Computed values

Within HSE, Sr3AlN3 (P6_3/m, hexagonal) is found to have a computed least direct gap of 1.41 eV.
CoMn2O6 (Cmce, orthorhombic) was studied in r2SCAN+U+rVV10 (remark: elastically unstable), where its elastic constant (C44) equals -6.6 GPa, its elastic constant (C55) equals 20.5 GPa and its elastic constant (C66) equals 138 GPa.
Interstitial N in Sr5Ti2N6 (C2/c) was studied in r2SCAN with HSE06 band edges, where its unpaired electrons (charge 0) equals 1, its unpaired electrons (charge -1) equals 0.00 and its unpaired electrons (charge -3) equals 0.00.
The (010) surface of Ca3Cu2O5 (Immm) (5.7 Å film) was studied in GGA-PBEsol, where its surface electron affinity equals 3.74 eV.
Within r2SCAN+U, YFeO4 (I4_1/amd, tetragonal) is found to have an effective density of valence states at 300 K of 1.7e+19 per cm³, a distance to the next valence band of its spin of 0.59 eV and a distance to the valence top of the other spin of 1.24 eV.
Within r2SCAN+rVV10, Cs3Pb2I2Br5 (I4/mmm, tetragonal) is found to have an electron density of states mass of 0.77 m_e, an effective density of conduction states at 300 K of 1.7e+19 per cm³, a distance to the next conduction band of 0.00 eV, a hole mass of 0.37 m_e, a hole density of states mass of 0.75 m_e and an effective density of valence states at 300 K of 1.6e+19 per cm³.
Rb3Sc2USe6 (C2/m, monoclinic) was studied in r2SCAN+rVV10, where its field gradient Vzz (Sc) equals 0.146 ×10²¹ V/m², its field gradient's asymmetry (Sc) equals 0.47, its quadrupole coupling size (Sc) equals 0.775 MHz and its highest NQR line (Sc) equals 0.162 MHz.
Within Boltzmann equation in r2SCAN, AgHg2InTe4 (I-42m, tetragonal) is found to have a share of the lattice thermal conductivity that is tunnelling between modes at 300 K by the Boltzmann equation in r2SCAN of 9.00 % and a mean width of the phonons, as a share of their frequency, at 300 K by the Boltzmann equation in r2SCAN of 6.10 %.
potassium cyanide (P1, triclinic) was studied in an optimally tuned hybrid, where its computed band gap equals 5.97 eV.
A neutral vacancy on the tin sublattice (site 1 of 2) in CuGaSn3O8 (Cm, monoclinic) (26-atom cell, from the pure elements) was studied in SevenNet-0 (machine-learned potential), where its defect formation energy equals 5.11 eV.
BaAgBiS3 (P21/m) was studied in r2SCAN+rVV10, where its electron density of states mass equals 0.95 m_e, its effective density of conduction states at 300 K equals 2.3e+19 per cm³, its distance to the next conduction band equals 0.45 eV, its hole mass equals 1.6 m_e, its hole density of states mass equals 4.0 m_e and its effective density of valence states at 300 K equals 2e+20 per cm³.
Within r2SCAN+rVV10, PbS (100) (Fm-3m)/SrAgP (10-10) (P6_3/mmc) is found to have a work of separation of 0.65 J/m² and a shortest distance across of 2.50 Å.